Computed values

* BaCa2CdBr8 (P2/m): r²SCAN+rVV10 conduction-band effective mass at 15° from [10−1] 0.56 mₑ, effective mass of electrons along the crystallographic b axis 0.58 mₑ, conduction-band effective mass at 13° from [101] 0.66 mₑ
* Li3TmSc2Se6 (C2/m, No. 12): DFT-r2SCAN effective mass of electrons along the crystallographic b axis 0.50 mₑ, m_e* at 6° from a 0.54 mₑ, electron effective mass in a direction tilted 6 degrees from the perpendicular to the ab plane 0.79 mₑ
* K4ZnCl6 (R-3c): r²SCAN+rVV10 effective mass of electrons in the (001) plane 0.54 mₑ, m_e* along c 0.51 mₑ
* CsBaCrF6 (Imma, No. 74): r²SCAN+U effective electron mass in the a direction 0.74 mₑ, m_e* along c 12 mₑ, effective mass of electrons along the crystallographic b axis 17 mₑ
* OsAl2 (I4/mmm): DFT-r2SCAN effective mass of electrons in the (001) plane 0.73 mₑ, m_e* along c 0.60 mₑ
* InSb3Se6 (P2_1/m, No. 11): r²SCAN+rVV10 effective mass of electrons along the crystallographic b axis 0.16 mₑ, effective electron mass at 5° to the c direction 0.17 mₑ, electron eff. mass (5° off the (100) normal) 3.8 mₑ
* C22H20N4O6 (P-1, No. 2): r²SCAN+rVV10 m_e* at 3° from a 2.0 mₑ, effective electron mass at 13° to the c direction 3.8 mₑ, effective mass of electrons (10° from the normal to the a–c plane) 6.6 mₑ
* Li2AgPuBr8 (P-1, No. 2): r²SCAN+rVV10 conduction-band effective mass at 2° from [1−10] 0.46 mₑ, electron effective mass in a direction tilted 20 degrees from the perpendicular to the ab plane 5.8 mₑ, conduction-band effective mass at 17° from [111] 38 mₑ
* LaRuO4F (C2/m, No. 12): DFT-r2SCAN m_e* along c 9.6 mₑ, effective mass of electrons along the crystallographic b axis 12 mₑ
* AuInCl4 (I-4): r²SCAN+rVV10 effective mass of electrons in the (001) plane 0.43 mₑ, m_e* along c 0.46 mₑ
* AgAsF6 (R-3, No. 148): DFT-r2SCAN effective mass of electrons in the (001) plane 0.66 mₑ, m_e* along c 0.61 mₑ
* C6H4CaN2O5 (P21/c): r²SCAN+rVV10 effective electron mass at 12° to the c direction 2.1 mₑ, effective mass of electrons along the crystallographic b axis 3.5 mₑ, electron eff. mass (12° off the (100) normal) 3.6 mₑ
* CdBeO2 (I-42d, No. 122): DFT-r2SCAN effective mass of electrons in the (001) plane 0.34 mₑ, m_e* along c 0.35 mₑ
* MgHTe (C2/m, No. 12): r²SCAN+rVV10 effective mass of electrons along the crystallographic b axis 0.32 mₑ, effective electron mass in the a direction 0.33 mₑ, m_e* along c 8.3 mₑ
* Sr2MnNpO6 (P2_1/c, No. 14): r²SCAN+U effective electron mass at 10° to the c direction 5.8 mₑ, effective mass of electrons along the crystallographic b axis 6.8 mₑ, electron eff. mass (10° off the (100) normal) 6.9 mₑ
* C2H18MnN2O12S2 (P-1, No. 2): r²SCAN+U+rVV10 conduction-band effective mass at 13° from [101] 0.63 mₑ, effective mass of electrons (9° from the normal to the a–c plane) 0.81 mₑ, conduction-band effective mass at 12° from [10−1] 1.1 mₑ